Computed values

1. MgLu$_2$C$_2$ in P$\bar{3}$m1: revPBE unit cell volume (5 atoms) 78.33 Å³
2. Sc$_3$TiN$_4$ in R$\bar{3}$m: r2SCAN unit cell volume (hexagonal axes, 24 atoms) 259.4 Å³
3. BaSrCo$_3$O$_5$ in Imm2: rigid-ion Morse (force field) (remark: doubtful: it relaxed to a cell whose proportions differ from the given one's by over 8%) conventional cell volume 275.2 Å³, number of formula units Z 2
4. Zr$_6$AuBi$_2$ in P$\bar{6}$2m: r2SCAN-L unit cell volume (Z = 1) 208.4 Å³